- Zr3Co2Ru (space group P4/mmm): r2SCAN meta-GGA plasma frequency ωp 4.12 eV, RMS Fermi velocity 5.02 ×10⁵ m/s, ρ0 × λ 15.7 ×10⁻¹⁶ Ω m², smallest intraband plasma frequency 3.72 eV, ħω_p (max) 4.31 eV, ρ × λ (best axis) 14.5 ×10⁻¹⁶ Ω m²
- C18H15AgN4O4 (space group P-1): r²SCAN+rVV10 ΔE_hull 202 meV atom⁻¹, cohesive energy 5.15 eV per atom, mass per unit volume 1.90 g cm⁻³
- Al3Ni2CoRu2(11-20) surface (space group R3m), 4.1 Å film: DFT (PBEsol) magnetic moment per atom 0.35 μB/atom
- LiGeP (space group R3m): BEEF-vdW me* 0.29 m₀
- AlSc5Sb2 (space group I4/mcm): r2SCAN meta-GGA formation enthalpy -0.80 eV per atom
- InNi5P (space group P4/mmm): r2SCAN meta-GGA formation enthalpy -0.33 eV per atom
- AlSc2B2 (space group P-6m2): r2SCAN meta-GGA Fermi velocity (RMS average) 4.88 10⁵ m/s, plasma energy along the a direction 6.05 eV, b-axis plasma frequency 6.05 eV, ħω_p,c 3.62 eV
- C3H4N2OS (space group P21/c): r2SCAN meta-GGA r²SCAN energy gap without spin-orbit interaction 3.92 eV
- KBaHgSb (space group F-43m): vdW-DF3-opt2 hole effective mass (harmonic mean over directions) 0.427 m₀, isotropic shear modulus μ (Hill approximation) 16.28 GPa, Young's modulus (Voigt–Reuss–Hill average) 40.47 GPa, stiffness matrix element C11 44.08 GPa, stiffness matrix element C12 17.33 GPa
- CaO4Cl2, neutral O vacancy defect (VO) in a sheet, 28-atom cell: r2SCAN meta-GGA vertical height h between the lowest and highest atoms 4.243 angstrom, mean radial shift ⟨Δr⟩ of the defect's first neighbours (negative if inward) -0.594 angstrom, maximum atomic displacement in the host lattice 0.602 angstrom
- UPaNa2O6 (space group P21/c): r2SCAN meta-GGA n-type DOS effective mass 6.9 m₀, effective density of states at the conduction band edge at 300 K 4.5e+20 per cm³, energy separation to the next conduction band of the same spin 0.00 eV, separation between Ec↑ and Ec↓ 0.07 eV, DOS effective mass m*_DOS (holes) 33 m₀, effective valence band density of states (300 K) 4.8e+21 per cm³
- amorphous Zn60Ge26W14 oxide: r²SCAN with HSE06's shift (remark: a learned potential made the glass) theoretical Eg (Tauc) 3.81 eV, n (λ = 633 nm) 1.918
- AlCo2Ge (space group Fm-3m): PBEsol+DMFT at 600 K with a fixed double counting, paramagnetic band gap of the paramagnetic state from DMFT 0.0 eV, DMFT mass renormalization 1.69, linear specific-heat coefficient γ (DMFT, per f.u.) 25.5 mJ/(mol K²), highest DMFT-calculated instantaneous local moment along the quantization axis 1.34 μ_B, maximum single-axis long-lived local moment of the paramagnetic phase from DMFT 0.33 μ_B
- CuRh2Ba (space group R3m): r2SCAN meta-GGA atomic volume 22.6 Å3/atom
- Sn2CdMgLi4 (space group P-4m2): r2SCAN meta-GGA NN Li–Cd separation 2.88 angstrom, shortest Li–Li distance 2.88 angstrom, NN Li–Sn separation 2.91 angstrom, NN Mg–Sn separation 2.91 angstrom
- spinel manganese ferrite(110) surface, terminated by a half-occupied layer of Fe, with O beneath: r²SCAN+U sphere-integrated magnetisation of the outermost iron atoms 3.36 μ_B